TiCo3 (I4/mmm, no. 139), (100) surface, 3.6 Å film by PBEsol → work function Φ 3.83 eV
Pd3PtZn4 (I4/mmm, no. 139), (101) surface by r²SCAN → work function Φ 4.40 eV
CaLaYAg (P4mm), (110) surface, 12.8 Å film by GAM → work function Φ 2.85 eV
Mg5Sn2 (Ibam, no. 72), (110) surface, 13.1 Å film by r²SCAN (remark: doubtful) → work function Φ 3.53 eV
La4Rh3 (I-43d, no. 220), (110) surface, Rh-terminated, with La beneath by r²SCAN → work function Φ 2.71 eV
SmGdCrNiSi4 (Pmmn, no. 59), (100) surface by r²SCAN → work function Φ 4.13 eV
Mn3Zn2Ga (P-3m1, no. 164), (10-10) surface by r²SCAN → work function Φ 4.11 eV
CaLa3Pt2 (Pmc21, no. 26), (110) surface, 4.3 Å film by vdW-DF-cx → work function Φ 1.74 eV